When orthorhombic rubidium zinc plutonium selenide RbZnPuSe3 (space group Cmcm, No. 63) is calculated with r2SCAN+rVV10, the magnetic moment is 0.83 μB per atom.